{"compound": "amorphous silicon boron oxynitride (B/(Si+B) = 0.08, N/(N+O) = 0.92)", "method": "r2SCAN+rVV10", "remark": "a learned potential made the glass", "mass per unit volume [g/cm³]": 2.97}
{"compound": "Hg5Te4Se", "space_group": "#160", "method": "r2SCAN+rVV10", "theoretical density [g/cm³]": 7.88, "ΔE vs. competing phases [meV atom⁻¹]": 14, "cohesive energy per atom [eV per atom]": 1.81, "Fermi-level density of states [per eV per atom]": 0.01}
{"compound": "BaB5O7N", "space_group": "#4", "method": "r²SCAN", "theoretical density [g/cm³]": 4.49, "ΔE vs. competing phases [meV atom⁻¹]": 34, "cohesive energy per atom [eV per atom]": 6.65}
{"compound": "MgNiO3", "space_group": "#148", "method": "r2SCAN+U", "theoretical density [g/cm³]": 4.68}
{"compound": "chalcopyrite CuGaTe2", "method": "r²SCAN", "theoretical density [g/cm³]": 5.91, "ΔE vs. competing phases [meV atom⁻¹]": -36, "cohesive energy per atom [eV per atom]": 3.16, "experimental value": "density = 5.99 g/cm³ (chalcopyrite), cohesive energy = 3.239 eV per atom (heat of atomization)"}
{"compound": "amorphous Al0.33Si0.31Hf0.24Mg0.12O1.715", "method": "r2SCAN+rVV10", "remark": "a learned potential made the glass", "density (d) [g/cm³]": 4.617, "Young's modulus [GPa]": 110.434, "mean cation coordination number": 4.772, "bond length (mean) [Å]": 1.875, "per-atom formation energy [eV per atom]": -3.230}
{"compound": "ZnZr6N3", "space_group": "#11", "method": "r²SCAN", "theoretical density [g/cm³]": 6.80, "ΔE vs. competing phases [meV atom⁻¹]": 75, "cohesive energy per atom [eV per atom]": 6.23, "Fermi-level density of states [per eV per atom]": 0.44}
{"compound": "ZnNiO2", "space_group": "R-3m", "method": "r2SCAN+U", "theoretical density [g/cm³]": 6.86, "ΔE vs. competing phases [meV atom⁻¹]": 61}
{"compound": "Hf2ZrN", "space_group": "#194", "method": "r²SCAN", "theoretical density [g/cm³]": 10.96, "ΔE vs. competing phases [meV atom⁻¹]": 88, "cohesive energy per atom [eV per atom]": 6.76, "Fermi-level density of states [per eV per atom]": 0.83}
{"compound": "Mg2ZrN2", "space_group": "#164", "method": "r2SCAN+rVV10", "theoretical density [g/cm³]": 4.10, "ΔE vs. competing phases [meV atom⁻¹]": 97, "cohesive energy per atom [eV per atom]": 5.08, "Fermi-level density of states [per eV per atom]": 0.24}
{"compound": "BaRu3O12", "space_group": "R3c", "method": "r²SCAN", "theoretical density [g/cm³]": 2.96}
{"compound": "VIr3", "space_group": "Pm-3m", "method": "r²SCAN", "theoretical density [g/cm³]": 18.85, "ΔE vs. competing phases [meV atom⁻¹]": 19, "cohesive energy per atom [eV per atom]": 7.05, "Fermi-level density of states [per eV per atom]": 0.44}